## Bi2YBa3O9 in P-3m1
DFT-r2SCAN results
volume-normalized absorption cross section of a small nanosphere in water (400–700 nm): 7.3 μm²/μm³
volume-normalized absorption cross section of a small nanosphere in water (700–1350 nm): 2.5 μm²/μm³

## AgZr4S8 in F-43m
DFT-r2SCAN results
volume-normalized absorption cross section of a small nanosphere in water (400–700 nm): 8.9 μm²/μm³
volume-normalized absorption cross section of a small nanosphere in water (700–1350 nm): 2.0 μm²/μm³

## Ni2HfMg in Fm-3m
DFT-r2SCAN results
volume-normalized absorption cross section of a small nanosphere in water (400–700 nm): 18 μm²/μm³
volume-normalized absorption cross section of a small nanosphere in water (700–1350 nm): 10 μm²/μm³

## Bi2Sc4PSe in P2/m
DFT-r2SCAN results
volume-normalized absorption cross section of a small nanosphere in water (400–700 nm): 13 μm²/μm³
volume-normalized absorption cross section of a small nanosphere in water (700–1350 nm): 6.7 μm²/μm³